r2SCAN+D3(BJ) gives C17H22B10 [P-1] (remark: doubtful: the cell isn't fully relaxed) a volume of the unit cell (98 atoms) of 885.1 Å³. r2SCAN+rVV10 predicts that C₆H₈I₂N₂Ni [P2/c] has a cell volume V of 517.8 Å³, a number of formula units Z of 2 and a volume per atom of 13.63 Å³. r²SCAN predicts that NaBrCl₂ [R3̄m] (remark: doubtful: it relaxed to a cell whose proportions differ from the given one's by over 8%) has a volume of the unit cell (hexagonal axes) of 315.9 Å³ and a number of atoms in the cell of 12. GGA-PBE predicts that rock-salt YSb [Fm-3m] has a unit cell volume (8 atoms) of 239.9 Å³. WC predicts that HfZrSe₄ [Pc] has a unit cell volume of 268.3 Å³, a number of atoms in the cell of 12 and a volume per atom of 22.36 Å³. r²SCAN predicts that Ge₃Sn [C2/m] has a unit cell volume of 411.3 Å³, a number of atoms in the cell of 16 and a volume per atom of 25.71 Å³. r²SCAN gives Ce3Mg2Pt3Ga [Amm2] a volume of the conventional unit cell of 396.4 Å³, a number of formula units Z of 2 and a volume per atom of 22.02 Å³. r²SCAN predicts that YFeRhSi₂ [P4/nmm] has a volume of the conventional unit cell of 159.1 Å³, a number of formula units Z of 2 and a volume per atom of 15.91 Å³.